DFT results

## Cu2RuTi3 (space group P4/mmm, tetragonal)
r²SCAN results
mean Bader basin volume (Ti): 10.4 Å³
mean Bader basin volume (Ru): 20.3 Å³
mean Bader basin volume (Cu): 17.4 Å³

## Nb5RuTi2 (space group Pbam, orthorhombic)
r²SCAN results
mean Bader basin volume (Ti): 11.3 Å³
mean Bader basin volume (Nb): 18.4 Å³
mean Bader basin volume (Ru): 21.5 Å³

## Ac4O11Ti4 (space group Pm, monoclinic)
r2SCAN+U results
mean Bader basin volume (Ac): 21.2 Å³
mean Bader basin volume (Ti): 9.7 Å³
mean Bader basin volume (O): 12.6 Å³

## PdAg2Au8 (space group C2/m)
r²SCAN results
mean Bader basin volume (Pd): 15.4 Å³
mean Bader basin volume (Ag): 15.3 Å³
mean Bader basin volume (Au): 17.9 Å³